Calculated properties

crystal  space group  functional  remark  directionally averaged hole effective mass (harmonic mean) [m_e]
Au3PSe4  Pmn21, No. 31  HLE17  doubtful: the gap is so narrow that the bands may be inverted  0.848